Computed values

We ran r²SCAN on CrSbTe (P213) (remark: may be too low, without LO-TO splitting) and found that its maximum phonon frequency is 230 cm-1.

We ran r²SCAN on F6InPt (P-1, #2) and found that its maximum phonon frequency is 607 cm-1, its highest zone-center longitudinal optical phonon frequency is 607 cm-1, its DOS-weighted average phonon frequency ωav is 267 cm-1, its Debye temperature from the mean phonon frequency is 513 K, its largest frequency gap in the phonon band structure is 54 cm-1 and its vibrational energy at 0 K is 49.7 meV atom⁻¹.

We ran r²SCAN on alpha-cristobalite gallium orthophosphate and found that its maximum phonon frequency is 1209 cm-1, its highest zone-center longitudinal optical phonon frequency is 1209 cm-1, its DOS-weighted average phonon frequency ωav is 505 cm-1, its Debye temperature from the mean phonon frequency is 968 K, its largest frequency gap in the phonon band structure is 348 cm-1 and its vibrational energy at 0 K is 93.8 meV atom⁻¹.

We ran r2SCAN+U on AgFeO4 (P-1) (remark: may be too low, without LO-TO splitting) and found that its maximum phonon frequency is 1239 cm-1.

When KNaO5SmTa (P4/nmm, #129) is calculated with r²SCAN, the maximum phonon frequency is 846 cm-1, the highest zone-center longitudinal optical phonon frequency is 846 cm-1, the DOS-weighted average phonon frequency ωav is 309 cm-1, the Debye temperature from the mean phonon frequency is 593 K, the largest frequency gap in the phonon band structure is 45 cm-1 and the vibrational energy at 0 K is 57.5 meV atom⁻¹.

When PbAs2O4 (P21/c) is calculated with r²SCAN, the maximum phonon frequency is 797 cm-1, the DOS-weighted average phonon frequency ωav is 315 cm-1, the Debye temperature from the mean phonon frequency is 604 K, the largest frequency gap in the phonon band structure is 53 cm-1, the vibrational energy at 0 K is 58.6 meV atom⁻¹ and the constant-volume specific heat (Cv, 298 K) is 0.329 J/g·K.

We ran r²SCAN on KNbO(P2O7) (P21/c) and found that its maximum phonon frequency is 1316 cm-1, its highest zone-center longitudinal optical phonon frequency is 1316 cm-1, its DOS-weighted average phonon frequency ωav is 472 cm-1, its Debye temperature from the mean phonon frequency is 905 K, its largest frequency gap in the phonon band structure is 160 cm-1 and its vibrational energy at 0 K is 87.7 meV atom⁻¹.

We ran r²SCAN on BiBrCdS2 (C2/m, #12) and found that its maximum phonon frequency is 307 cm-1, its highest zone-center longitudinal optical phonon frequency is 307 cm-1, its DOS-weighted average phonon frequency ωav is 141 cm-1, its Debye temperature from the mean phonon frequency is 270 K, its largest frequency gap in the phonon band structure is 0 cm-1 and its vibrational energy at 0 K is 26.2 meV atom⁻¹.

We ran r2SCAN+rVV10 on europium dichloride (Pnma, #62) and found that its maximum phonon frequency is 245 cm-1, its highest zone-center longitudinal optical phonon frequency is 245 cm-1, its DOS-weighted average phonon frequency ωav is 136 cm-1, its Debye temperature from the mean phonon frequency is 261 K, its largest frequency gap in the phonon band structure is 0 cm-1 and its vibrational energy at 0 K is 25.3 meV atom⁻¹.

We ran r2SCAN+U on CrNiO5P (C2/c, #15) and found that its maximum phonon frequency is 1177 cm-1, its highest zone-center longitudinal optical phonon frequency is 1151 cm-1, its DOS-weighted average phonon frequency ωav is 476 cm-1, its Debye temperature from the mean phonon frequency is 914 K, its largest frequency gap in the phonon band structure is 322 cm-1 and its vibrational energy at 0 K is 88.6 meV atom⁻¹.

We ran r²SCAN on orthorhombic BaCu2Se2 and found that its maximum phonon frequency is 197 cm-1, its DOS-weighted average phonon frequency ωav is 114 cm-1, its Debye temperature from the mean phonon frequency is 220 K, its largest frequency gap in the phonon band structure is 0 cm-1, its vibrational energy at 0 K is 21.3 meV atom⁻¹ and its constant-volume specific heat (Cv, 298 K) is 0.287 J/g·K.

We ran r2SCAN+U on delafossite platinum cobalt oxide (remark: may be too low, without LO-TO splitting) and found that its maximum phonon frequency is 771 cm-1.

We ran r²SCAN on Na5Tm4Si4O16F (I-4) and found that its maximum phonon frequency is 1046 cm-1, its highest zone-center longitudinal optical phonon frequency is 1042 cm-1, its DOS-weighted average phonon frequency ωav is 393 cm-1, its Debye temperature from the mean phonon frequency is 754 K, its largest frequency gap in the phonon band structure is 289 cm-1 and its vibrational energy at 0 K is 73.1 meV atom⁻¹.

When Mg6ZnVO8 (P4/mmm) is calculated with r2SCAN+U, the maximum phonon frequency is 695 cm-1, the highest zone-center longitudinal optical phonon frequency is 687 cm-1, the DOS-weighted average phonon frequency ωav is 375 cm-1, the Debye temperature from the mean phonon frequency is 718 K, the largest frequency gap in the phonon band structure is 0 cm-1 and the vibrational energy at 0 K is 69.7 meV atom⁻¹.

When Ca5(PO4)3Br (P63/m) is calculated with r²SCAN, the maximum phonon frequency is 1141 cm-1, the DOS-weighted average phonon frequency ωav is 427 cm-1, the Debye temperature from the mean phonon frequency is 818 K, the largest frequency gap in the phonon band structure is 328 cm-1, the vibrational energy at 0 K is 79.3 meV atom⁻¹ and the constant-volume specific heat (Cv, 298 K) is 0.656 J/g·K.

We ran r²SCAN on IrMgO6Sr2 (I4/m, #87) and found that its maximum phonon frequency is 791 cm-1, its DOS-weighted average phonon frequency ωav is 329 cm-1, its Debye temperature from the mean phonon frequency is 631 K, its largest frequency gap in the phonon band structure is 146 cm-1, its vibrational energy at 0 K is 61.1 meV atom⁻¹ and its constant-volume specific heat (Cv, 298 K) is 0.404 J/g·K.

When BeO4Zn3 (Pmn2_1, #31) is calculated with r²SCAN, the maximum phonon frequency is 811 cm-1, the highest zone-center longitudinal optical phonon frequency is 811 cm-1, the DOS-weighted average phonon frequency ωav is 389 cm-1, the Debye temperature from the mean phonon frequency is 746 K, the largest frequency gap in the phonon band structure is 104 cm-1 and the vibrational energy at 0 K is 72.3 meV atom⁻¹.

We ran r²SCAN on wurtzite-derived N3PZn2 and found that its maximum phonon frequency is 1095 cm-1, its highest zone-center longitudinal optical phonon frequency is 1095 cm-1, its DOS-weighted average phonon frequency ωav is 467 cm-1, its Debye temperature from the mean phonon frequency is 896 K, its largest frequency gap in the phonon band structure is 101 cm-1 and its vibrational energy at 0 K is 86.9 meV atom⁻¹.

We ran r²SCAN on EuB3O6 (C2/c) (remark: has imaginary modes; may be too low, without LO-TO splitting) and found that its maximum phonon frequency is 1467 cm-1.

We ran r²SCAN on BFe4Gd (P6/mmm, #191) and found that its maximum phonon frequency is 604 cm-1, its DOS-weighted average phonon frequency ωav is 243 cm-1, its Debye temperature from the mean phonon frequency is 466 K, its largest frequency gap in the phonon band structure is 140 cm-1, its vibrational energy at 0 K is 45.2 meV atom⁻¹ and its constant-volume specific heat (Cv, 298 K) is 0.335 J/g·K.

When CsReO4 (Pnma) is calculated with r²SCAN, the maximum phonon frequency is 1002 cm-1, the highest zone-center longitudinal optical phonon frequency is 1002 cm-1, the DOS-weighted average phonon frequency ωav is 336 cm-1, the Debye temperature from the mean phonon frequency is 644 K, the largest frequency gap in the phonon band structure is 560 cm-1 and the vibrational energy at 0 K is 62.4 meV atom⁻¹.

We ran r²SCAN on AgCa2CuF8 (P-1, #2) and found that its maximum phonon frequency is 539 cm-1, its highest zone-center longitudinal optical phonon frequency is 539 cm-1, its DOS-weighted average phonon frequency ωav is 252 cm-1, its Debye temperature from the mean phonon frequency is 483 K, its largest frequency gap in the phonon band structure is 0 cm-1 and its vibrational energy at 0 K is 46.9 meV atom⁻¹.

When O2SeSm2 (P-3m1, #164) is calculated with r²SCAN, the maximum phonon frequency is 545 cm-1, the highest zone-center longitudinal optical phonon frequency is 545 cm-1, the DOS-weighted average phonon frequency ωav is 242 cm-1, the Debye temperature from the mean phonon frequency is 464 K, the largest frequency gap in the phonon band structure is 52 cm-1 and the vibrational energy at 0 K is 45.0 meV atom⁻¹.

We ran r²SCAN on AgF6ScZn (P-31c, #163) and found that its maximum phonon frequency is 557 cm-1, its highest zone-center longitudinal optical phonon frequency is 557 cm-1, its DOS-weighted average phonon frequency ωav is 244 cm-1, its Debye temperature from the mean phonon frequency is 468 K, its largest frequency gap in the phonon band structure is 17 cm-1 and its vibrational energy at 0 K is 45.3 meV atom⁻¹.